Simulation summary

Q: What does DFT-r2SCAN give for cryolite-type Na3YF6 [P21/c]?
A: The cell volume V is 278.0 Å³, the number of formula units Z is 2 and the volume per atom is 13.90 Å³.

Task: estimate the DFT-r2SCAN result for Fe11Li2N4Pd3 [C2/m].
Answer: cell volume V (40 atoms) 450.0 Å³